## Hf2Pd3 (C2/m)
r2SCAN results
CIE L*: 68
CIE 1976 a* coordinate: 3
b* (CIELAB color): -1
metric chroma C*ab: 3

## Ca2Fe2C3 (C2/m)
r2SCAN results
CIE L*: 71
CIE 1976 a* coordinate: 3
b* (CIELAB color): -1
metric chroma C*ab: 3

## Ti2Pd2Pt5 (C2/m)
r2SCAN results
CIE L*: 82
CIE 1976 a* coordinate: -1
b* (CIELAB color): -3
metric chroma C*ab: 3

## HfNiIrZn (I-4m2)
r2SCAN results
CIE L*: 77
CIE 1976 a* coordinate: 2
b* (CIELAB color): 6
metric chroma C*ab: 7

## YPd4 (Imma)
r2SCAN results
CIE L*: 78
CIE 1976 a* coordinate: 1
b* (CIELAB color): 1
metric chroma C*ab: 1

## LaPtIn intermetallic (#189)
r2SCAN results
CIE L*: 77
CIE 1976 a* coordinate: 1
b* (CIELAB color): 5
metric chroma C*ab: 5

## Ta2V3Cu (P63/mmc)
r2SCAN results
CIE L*: 80
CIE 1976 a* coordinate: -3
b* (CIELAB color): 3
metric chroma C*ab: 4

## Nb2VB6 (P6/mmm)
r2SCAN results
CIE L*: 84
CIE 1976 a* coordinate: 0.00
b* (CIELAB color): 11
metric chroma C*ab: 11

## CeRhSi3 (I4mm)
r2SCAN results
CIE L*: 78
CIE 1976 a* coordinate: 2
b* (CIELAB color): 4
metric chroma C*ab: 4

## hafnium nickel silicide Hf2NiSi3 (#69)
r2SCAN results
CIE L*: 76
CIE 1976 a* coordinate: 0.00
b* (CIELAB color): -1
metric chroma C*ab: 1

## Mg2RhIn3 intermetallic (#51)
r2SCAN results
CIE L*: 84
CIE 1976 a* coordinate: -1
b* (CIELAB color): 3
metric chroma C*ab: 3

## strontium rhodium silicide Sr2Rh2Si (#15)
r2SCAN results
CIE L*: 76
CIE 1976 a* coordinate: 0.00
b* (CIELAB color): 5
metric chroma C*ab: 5

## molybdenum chromium silicide Mo5CrSi2 (#115)
r2SCAN results
CIE L*: 82
CIE 1976 a* coordinate: 0.00
b* (CIELAB color): 2
metric chroma C*ab: 2

## manganese arsenide Mn5As (#65)
r2SCAN results
CIE L*: 75
CIE 1976 a* coordinate: 4
b* (CIELAB color): 1
metric chroma C*ab: 4

## Ta6MnIn intermetallic (#200)
r2SCAN results
CIE L*: 83
CIE 1976 a* coordinate: 1
b* (CIELAB color): 6
metric chroma C*ab: 6

## Y2RhCu intermetallic (#38)
r2SCAN results
CIE L*: 78
CIE 1976 a* coordinate: 0.00
b* (CIELAB color): 1
metric chroma C*ab: 1

## CaY2Mg intermetallic (#123)
r2SCAN results
CIE L*: 80
CIE 1976 a* coordinate: 1
b* (CIELAB color): 2
metric chroma C*ab: 2

## MgHf2Zr6 (P-6m2)
r2SCAN results
CIE L*: 79
CIE 1976 a* coordinate: 1
b* (CIELAB color): 1
metric chroma C*ab: 1

## Sc3CSb (Cmmm)
r2SCAN results
CIE L*: 67
CIE 1976 a* coordinate: 3
b* (CIELAB color): -2
metric chroma C*ab: 4

## Rh5Ir intermetallic (#123)
r2SCAN results
CIE L*: 92
CIE 1976 a* coordinate: -1
b* (CIELAB color): 3
metric chroma C*ab: 3

## potassium palladium arsenide K2Pd3As (#166)
r2SCAN results
CIE L*: 70
CIE 1976 a* coordinate: -1
b* (CIELAB color): -2
metric chroma C*ab: 2

## Y3AuGa12 intermetallic (#123)
r2SCAN results
CIE L*: 88
CIE 1976 a* coordinate: -2
b* (CIELAB color): 0.00
metric chroma C*ab: 2

## Nb12IrAu3 intermetallic (#47)
r2SCAN results
CIE L*: 85
CIE 1976 a* coordinate: 0.00
b* (CIELAB color): 0.00
metric chroma C*ab: 1

## titanium germanide Ti3Ge (#221)
r2SCAN results
CIE L*: 77
CIE 1976 a* coordinate: -3
b* (CIELAB color): -2
metric chroma C*ab: 4